| formula | symmetry | method | remark | result |
|---|---|---|---|---|
| B$_{2}$AlP$_{2}$As | P3m1 | PBE | - | unit-cell volume (Z = 1) 92.16 Å³; volume per atom 15.36 Å³ |
| SnSiO$_{4}$ | Cmmm | CHGNet 0.3.0 (machine-learned potential) | - | conventional cell volume 121.8 Å³; number of atoms in the cell 12 |
| CsPb2F5 | I4/mmm | WC | - | unit-cell volume (Z = 2) 303.9 Å³; volume per atom 19.00 Å³ |
| MnCoAs | P4/nmm | PBE | - | cell volume V 80.10 Å³; number of formula units Z 2; volume per atom 13.35 Å³ |
| SiGe$_{5}$C$_{2}$ | P3m1 | rev-vdW-DF2 | - | unit cell volume 147.9 Å³; number of atoms in the cell 8; volume per atom 18.49 Å³ |
| RuCrCN | P63mc | MACE-MPA-0 (machine-learned potential) | - | cell volume (8 atoms) 69.06 Å³ |
| stannite CdCu$_{2}$GeS$_{4}$ | - | LDA | - | unit cell volume 299.7 Å³; number of atoms in the cell 16; volume per atom 18.73 Å³ |
| Ni$_{5}$NaO$_{6}$ | C2/m | PBE+U | - | cell volume (Z = 2) 230.4 Å³; volume per atom 9.600 Å³ |
| ZrHfBa$_{2}$O$_{6}$ | Fm-3m | PBEsol | - | unit-cell volume 581.2 Å³; number of formula units Z 4; volume per atom 14.53 Å³ |
| In$_{4}$Se$_{3}$S | Cm | PET-MAD-S 1.6+D3(BJ) (machine-learned potential) | - | cell volume V 455.8 Å³; number of atoms in the cell 16 |
| Al$_{4}$Ni$_{3}$Fe | P4/mmm | PET-OMAD-S (machine-learned potential) | - | unit-cell volume (8 atoms) 93.05 Å³; volume per atom 11.63 Å³ |
| MgNaRbBr$_{2}$Cl$_{2}$ | P2$_{1}$/c | r2SCAN | - | volume of the conventional unit cell 770.8 Å³; number of formula units Z 4 |
| MoW$_{3}$ | P2/m | PBEsol | - | unit cell volume (4 atoms) 62.41 Å³ |
| NiAgPd2In | Cm | r2SCAN | - | unit cell volume (10 atoms) 162.2 Å³ |
| TaAl | P4/mmm | PBE | - | volume of the unit cell 33.63 Å³; number of atoms in the cell 2; volume per atom 16.82 Å³ |
| Nb$_{2}$Se | C2/m | MACE-MPA-0 (machine-learned potential) | - | conventional cell volume 450.7 Å³; number of formula units Z 8 |
| GeSiO4 | P21 | PBEsol | - | cell volume 176.8 Å³; number of formula units Z 2 |
| AgTlGeF6 | P312 | PBEsol | - | volume of the conventional unit cell (Z = 1) 161.4 Å³ |
| Mn8C3N | C2/m | HSE06 | doubtful | unit cell volume (Z = 2) 268.0 Å³; volume per atom 11.17 Å³ |
| CaO6 | C2/m | r2SCAN | - | unit-cell volume 186.1 Å³; number of atoms in the cell 14; volume per atom 13.29 Å³ |
| Zr6SiSb2 | P-62m | BEEF-vdW | - | conventional cell volume 196.4 Å³; number of formula units Z 1 |
| SrZnO2 | I-42d | r2SCAN | - | volume of the conventional unit cell (16 atoms) 227.4 Å³ |
| Bi2S2Se | Immm | vdW-DF3-opt2 | - | unit cell volume (10 atoms) 297.5 Å³ |
| Ga$_{3}$In$_{2}$As$_{4}$Sb | I-4m2 | PBEsol | - | cell volume 518.8 Å³; number of atoms in the cell 20 |